Simulation summary

Compound; Symmetry; Functional; Conventional cell volume [Å³]; Number of formula units Z
nickel monosilicide; Pmmn, orthorhombic; OFR2; 45.30; 2